{"compound": "ordered Mg0.2Zn0.8Zr", "space_group": "P4/mmm, no. 123", "method": "r²SCAN", "imaginary part of the interband dielectric function at 0.5 eV": 59, "imaginary part of the interband dielectric function at 0.75 eV": 40, "imaginary part of the interband dielectric function at 1 eV": 27, "imaginary part of the interband dielectric function at 1.25 eV": 23, "imaginary part of the interband dielectric function at 1.5 eV": 26, "imaginary part of the interband dielectric function at 2 eV": 29}
{"compound": "Pd2IrRh", "space_group": "R3m, no. 160", "method": "r²SCAN", "imaginary part of the interband dielectric function at 0.5 eV": 162, "imaginary part of the interband dielectric function at 0.75 eV": 117, "imaginary part of the interband dielectric function at 1 eV": 69, "imaginary part of the interband dielectric function at 1.25 eV": 47, "imaginary part of the interband dielectric function at 1.5 eV": 37, "imaginary part of the interband dielectric function at 2 eV": 29}
{"compound": "In2PtY", "space_group": "Cmcm, no. 63", "method": "r²SCAN", "imaginary part of the interband dielectric function at 0.5 eV": 37, "imaginary part of the interband dielectric function at 0.75 eV": 28, "imaginary part of the interband dielectric function at 1 eV": 21, "imaginary part of the interband dielectric function at 1.25 eV": 28, "imaginary part of the interband dielectric function at 1.5 eV": 25, "imaginary part of the interband dielectric function at 2 eV": 21}
{"compound": "AlGaNi4Zr2", "space_group": "P-3m1, no. 164", "method": "r²SCAN", "imaginary part of the interband dielectric function at 3 eV": 15, "imaginary part of the interband dielectric function at 5 eV": 10}
{"compound": "Ta3Ni4Si4", "space_group": "Immm", "method": "r²SCAN", "imaginary part of the interband dielectric function at 3 eV": 16, "imaginary part of the interband dielectric function at 5 eV": 11}
{"compound": "Pd15YSb4", "space_group": "P4/mmm, no. 123", "method": "r²SCAN", "imaginary part of the interband dielectric function at 3 eV": 13, "imaginary part of the interband dielectric function at 5 eV": 7.4}
{"compound": "Zr6PtBr15", "space_group": "Im-3m, no. 229", "method": "r2SCAN+rVV10", "imaginary part of the interband dielectric function at 0.5 eV": 2.2, "imaginary part of the interband dielectric function at 0.75 eV": 0.38, "imaginary part of the interband dielectric function at 1 eV": 0.02, "imaginary part of the interband dielectric function at 1.25 eV": 0.11, "imaginary part of the interband dielectric function at 1.5 eV": 2.2, "imaginary part of the interband dielectric function at 2 eV": 3.8}
{"compound": "Au2ScY3", "space_group": "Pmc2_1, no. 26", "method": "r²SCAN", "imaginary part of the interband dielectric function at 3 eV": 9.6, "imaginary part of the interband dielectric function at 5 eV": 5.7}
{"compound": "NiHf2Si2", "space_group": "P4/mbm, no. 127", "method": "r²SCAN", "imaginary part of the interband dielectric function at 0.5 eV": 21, "imaginary part of the interband dielectric function at 0.75 eV": 34, "imaginary part of the interband dielectric function at 1 eV": 25, "imaginary part of the interband dielectric function at 1.25 eV": 28, "imaginary part of the interband dielectric function at 1.5 eV": 29, "imaginary part of the interband dielectric function at 2 eV": 21}
{"compound": "CeSmN2", "space_group": "R-3m", "method": "r²SCAN", "imaginary part of the interband dielectric function at 0.5 eV": 44, "imaginary part of the interband dielectric function at 0.75 eV": 11, "imaginary part of the interband dielectric function at 1 eV": 4.8, "imaginary part of the interband dielectric function at 1.25 eV": 4.8, "imaginary part of the interband dielectric function at 1.5 eV": 4.7, "imaginary part of the interband dielectric function at 2 eV": 8.3}
{"compound": "Zn6IrRh5", "space_group": "Cmmm, no. 65", "method": "r²SCAN", "imaginary part of the interband dielectric function at 0.5 eV": 29, "imaginary part of the interband dielectric function at 0.75 eV": 17, "imaginary part of the interband dielectric function at 1 eV": 11, "imaginary part of the interband dielectric function at 1.25 eV": 8.3, "imaginary part of the interband dielectric function at 1.5 eV": 7.2, "imaginary part of the interband dielectric function at 2 eV": 9.6}
{"compound": "Hf4CN", "space_group": "I4_1md, no. 109", "method": "r²SCAN", "imaginary part of the interband dielectric function at 3 eV": 9.4, "imaginary part of the interband dielectric function at 5 eV": 8.4}
{"compound": "BaSbF", "space_group": "P2_1/m, no. 11", "method": "r2SCAN+rVV10", "imaginary part of the interband dielectric function at 0.5 eV": 6.1, "imaginary part of the interband dielectric function at 0.75 eV": 18, "imaginary part of the interband dielectric function at 1 eV": 18, "imaginary part of the interband dielectric function at 1.25 eV": 14, "imaginary part of the interband dielectric function at 1.5 eV": 14, "imaginary part of the interband dielectric function at 2 eV": 11}
{"compound": "AgCu2Mg2Sc5", "space_group": "P4/mbm, no. 127", "method": "r²SCAN", "imaginary part of the interband dielectric function at 0.5 eV": 57, "imaginary part of the interband dielectric function at 0.75 eV": 42, "imaginary part of the interband dielectric function at 1 eV": 28, "imaginary part of the interband dielectric function at 1.25 eV": 22, "imaginary part of the interband dielectric function at 1.5 eV": 18, "imaginary part of the interband dielectric function at 2 eV": 13}
{"compound": "PtNi4Ca2Ge3", "space_group": "P-4m2, no. 115", "method": "r²SCAN", "imaginary part of the interband dielectric function at 0.5 eV": 48, "imaginary part of the interband dielectric function at 0.75 eV": 33, "imaginary part of the interband dielectric function at 1 eV": 23, "imaginary part of the interband dielectric function at 1.25 eV": 25, "imaginary part of the interband dielectric function at 1.5 eV": 21, "imaginary part of the interband dielectric function at 2 eV": 13}
{"compound": "CuSrSi", "space_group": "P-6m2, no. 187", "method": "r²SCAN", "imaginary part of the interband dielectric function at 0.5 eV": 0.89, "imaginary part of the interband dielectric function at 0.75 eV": 1.6, "imaginary part of the interband dielectric function at 1 eV": 17, "imaginary part of the interband dielectric function at 1.25 eV": 32, "imaginary part of the interband dielectric function at 1.5 eV": 18, "imaginary part of the interband dielectric function at 2 eV": 6.9}
{"compound": "Ti3Fe2", "space_group": "P4/mmm", "method": "r²SCAN", "imaginary part of the interband dielectric function at 0.5 eV": 44, "imaginary part of the interband dielectric function at 0.75 eV": 41, "imaginary part of the interband dielectric function at 1 eV": 30, "imaginary part of the interband dielectric function at 1.25 eV": 24, "imaginary part of the interband dielectric function at 1.5 eV": 26, "imaginary part of the interband dielectric function at 2 eV": 32}
{"compound": "Zn5CuPd2Mg2", "space_group": "P4/mbm, no. 127", "method": "r²SCAN", "imaginary part of the interband dielectric function at 0.5 eV": 107, "imaginary part of the interband dielectric function at 0.75 eV": 104, "imaginary part of the interband dielectric function at 1 eV": 62, "imaginary part of the interband dielectric function at 1.25 eV": 39, "imaginary part of the interband dielectric function at 1.5 eV": 24, "imaginary part of the interband dielectric function at 2 eV": 12}
{"compound": "ThNi2Si2", "space_group": "I4/mmm", "method": "r²SCAN", "imaginary part of the interband dielectric function at 3 eV": 9.4, "imaginary part of the interband dielectric function at 5 eV": 13}
{"compound": "CaNiGe", "space_group": "C2/m", "method": "r²SCAN", "imaginary part of the interband dielectric function at 3 eV": 8.0, "imaginary part of the interband dielectric function at 5 eV": 5.8}
{"compound": "Co2MgLa5", "space_group": "Immm, no. 71", "method": "r²SCAN", "imaginary part of the interband dielectric function at 3 eV": 12, "imaginary part of the interband dielectric function at 5 eV": 4.8}
{"compound": "InAu2Sm", "space_group": "Fm-3m, no. 225", "method": "r²SCAN", "imaginary part of the interband dielectric function at 0.5 eV": 34, "imaginary part of the interband dielectric function at 0.75 eV": 56, "imaginary part of the interband dielectric function at 1 eV": 46, "imaginary part of the interband dielectric function at 1.25 eV": 38, "imaginary part of the interband dielectric function at 1.5 eV": 32, "imaginary part of the interband dielectric function at 2 eV": 10}
{"compound": "Cr3WB2", "space_group": "Fmm2, no. 42", "method": "r²SCAN", "imaginary part of the interband dielectric function at 3 eV": 20, "imaginary part of the interband dielectric function at 5 eV": 14}
{"compound": "Ni5Sr2Ge4", "space_group": "Fmmm, no. 69", "method": "r²SCAN", "imaginary part of the interband dielectric function at 3 eV": 7.8, "imaginary part of the interband dielectric function at 5 eV": 7.9}